| formula | space group | case | theory | remark | result | observed |
|---|---|---|---|---|---|---|
| BaSrAs2 | P-62m | (11-20) surface, ending in 2 Ba over Ba, from the bulk band edges | r2SCAN+rVV10 | - | VBM depth below vacuum 1.80 eV | - |
| fluorite-type CuAl2 | - | - | r²SCAN | - | mean formation energy of a set of vacancies 1.90 eV | - |
| C13H14CuN2O6 | No. 2 | - | r2SCAN+rVV10 | - | minimum hydrogen–oxygen bond distance d_min 0.99 Å; minimum hydrogen–carbon bond distance d_min 1.08 Å; minimum carbon–oxygen bond distance d_min 1.24 Å; dNN(N–N) 1.27 Å; minimum nitrogen–carbon bond distance d_min 1.36 Å; dNN(C–C) 1.38 Å | - |
| anticotunnite Cs2S | - | - | r2SCAN+rVV10 | - | bulk modulus K 17 GPa | bulk modulus = 6.7 GPa |
| CsCmNb2O7 | No. 26 | - | r²SCAN | - | Cm spin moment magnitude (with SOC) 6.19 μB | - |
| Pnnm RuAs2(010) on F-43m SiGe(110) | - | - | r2SCAN+rVV10 with HSE06 band edges | - | ΔEv (RuAs2 relative to SiGe) -0.94 eV; ΔEc (RuAs2 relative to SiGe) -0.95 eV | - |
| Sn2Si | No. 14 | - | r²SCAN | - | density ρ 4.84 g cm⁻³; decomposition energy (negative if stable) 40 meV atom⁻¹; atomization energy per atom 3.69 eV/atom; N(EF) 0.00 per eV per atom | - |
| Cu2AsO4 | No. 141 | - | HSE06 | - | calculated spin-resolved band gap (one channel) 2.42 eV | - |
| Zr3Zn2Al3 | No. 63 | - | r²SCAN | - | modulus of elasticity in shear 77.1 GPa; Young's modulus (Y) 189 GPa; Poisson coefficient 0.23; density ρ 5.57 g cm⁻³; incompressibility K 115 GPa; A^U 0.44 | - |
| Co6Al5Si | No. 65 | - | r²SCAN | metallic, and in good metals electrons carry most of the heat | K/G 1.50; longitudinal speed of sound 7.56 km s⁻¹; vt 4.49 km s⁻¹; mean sound speed 4.97 km s⁻¹; TD 662 K; lower limit of lattice thermal conductivity 1.8 W m-1 K-1 | - |
| MgTiIn | No. 59 | - | r²SCAN | - | magnitude of the Ti quadrupole coupling constant 14.2 MHz; max. NQR freq. (Ti) 2.80 MHz; principal EFG component Vzz at the In site 4.68 ×10²¹ V/m²; (Vxx − Vyy)/Vzz at the In site 0.24; magnitude of the In quadrupole coupling constant 87.3 MHz; max. NQR freq. (In) 14.5 MHz | - |
| CO | Pnma | at 0.5 GPa | LDA | - | average electron effective mass 1.42 m₀ | - |